{"compound": "nickel monophosphide (NiP)", "space_group": "Pbca, no. 61", "system": "(0 1 0)-oriented surface", "method": "RPBE", "C adsorption energy (RPBE) [eV]": 3.474, "CH3 adsorption energy using the revised PBE functional of Hammer, Hansen and Nørskov [eV]": 0.36, "RPBE adsorption energy of C relative to that of CH3 [eV]": 3.11}